Compound; Space group; Functional; Result
orthorhombic PbZnS2; Pmn2_1, #31; rVV10; volume of the conventional unit cell (8 atoms) 208.5 Å³
tetragonal Fe4Pd5; I4/mmm, #139; MACE-MPA-0 (machine-learned potential); volume of the conventional unit cell (18 atoms) 255.4 Å³
orthorhombic Ti3Ta2B6; Cmmm, #65; r2SCAN meta-GGA; "volume of the conventional unit cell 225.1 Å³; number of formula units Z 2"
orthorhombic VMoF8; Amm2, #38; r2SCAN+U+rVV10; "volume of the conventional unit cell 346.4 Å³; number of formula units Z 2"